Simulation summary

1. Sb2Sc5N7 (No. 119): PW91 cell volume V 450.6 Å³, number of formula units Z 2
2. Ti4Mo3Rh (No. 47): DFT (r2SCAN) volume of the unit cell 123.0 Å³, number of formula units Z 1
3. Pt2Ni3 (I4/mmm): SevenNet-0 (machine-learned potential) cell volume V (Z = 2) 129.5 Å³
4. Zn2GeO4 (No. 36): MS1 conventional cell volume (Z = 4) 275.1 Å³
5. TaNi4CuZn4 (No. 166): DFT (r2SCAN) unit cell volume (hexagonal axes, 30 atoms) 369.3 Å³
6. OsIn3 (P42/mnm): SevenNet-0 (machine-learned potential) cell volume 371.7 Å³, number of atoms in the cell 16, volume per atom 23.23 Å³
7. Tl2MnGeSe4 (No. 121): r2SCAN+rVV10 cell volume (Z = 2) 419.7 Å³
8. B4Sb3As (No. 215): DFT (r2SCAN) cell volume 136.0 Å³, number of atoms in the cell 8, volume per atom 17.00 Å³
9. HfZrC2 (No. 74): DFT (PBEsol) cell volume V 399.3 Å³, number of formula units Z 8
10. ZrS2 (No. 164): PBE+D3(BJ) volume of the conventional unit cell (3 atoms) 65.44 Å³
11. SnSi5C6 (No. 156): DFT (r2SCAN) unit cell volume (Z = 1) 134.8 Å³
12. YbAu2 (No. 139): PET-OMat-S (machine-learned potential) volume of the conventional unit cell (Z = 2) 122.0 Å³, volume per atom 20.34 Å³
13. Ba2YBiO6 (Pn-3): DFT (r2SCAN) unit cell volume 636.0 Å³, number of formula units Z 4, volume per atom 15.90 Å³
14. Hf2TiSiO8 (I-4m2): DFT (r2SCAN) volume of the unit cell 273.0 Å³, number of atoms in the cell 24
15. Pt5PdGe2Si (No. 6): DFT (PBE) conventional cell volume 139.3 Å³, number of formula units Z 1, volume per atom 15.48 Å³
16. B2O2S (No. 5): r2SCAN+rVV10 volume of the unit cell (Z = 32) 2195 Å³, volume per atom 13.72 Å³
17. PrPt3Cd5 (Amm2): DFT (r2SCAN) volume of the unit cell 376.9 Å³, number of formula units Z 2
18. AlB2Sb3 (No. 186): MACE-MPA-0 (machine-learned potential) volume of the conventional unit cell 260.7 Å³, number of formula units Z 2
19. SnPbSi2O8 (Pmmm): DFT (PBEsol) unit-cell volume 124.2 Å³, number of atoms in the cell 12
20. Y4Hf3 (I4/mmm): HSEsol (remark: doubtful: it relaxed to a cell whose proportions differ from the given one's by over 8%) unit cell volume (Z = 2) 385.0 Å³
21. TaON (No. 62): hybrid DFT (HSE06) volume of the conventional unit cell 112.4 Å³, number of formula units Z 4
22. L12 Pd3Pb: DFT (PBEsol) unit-cell volume 65.74 Å³, number of formula units Z 1
23. AgPt5 (No. 12): BLYP cell volume 203.6 Å³, number of atoms in the cell 12
24. Mg3CdZn2Se6 (No. 156): PET-OMat-S (machine-learned potential) unit-cell volume (12 atoms) 315.8 Å³
25. Sc2Br3 (No. 12): r2SCAN+rVV10 cell volume V 556.2 Å³, number of atoms in the cell 20
26. CdHg2SeTe2 (No. 156): PET-OMAD-S+D3(BJ) (machine-learned potential) cell volume V (Z = 1) 187.5 Å³
27. GeSi2O6 (No. 5): DFT (PBEsol) unit cell volume (Z = 2) 235.5 Å³
28. BaHfSiCl (No. 160): DFT (PBEsol) volume of the conventional unit cell (hexagonal axes, Z = 3) 302.4 Å³
29. Rb4SnSbI3 (No. 156): r2SCAN+rVV10 unit-cell volume (9 atoms) 392.5 Å³, volume per atom 43.61 Å³
30. CdZnSnO4 (No. 51): MACE-MPA-0 (machine-learned potential) cell volume V 187.3 Å³, number of formula units Z 2
31. cubic Rb3Sb (No. 225): DFT (PBEsol) unit-cell volume (16 atoms) 671.3 Å³
32. Cs2PtIClBr2 (No. 6): r2SCAN0 cell volume V 297.5 Å³, number of formula units Z 1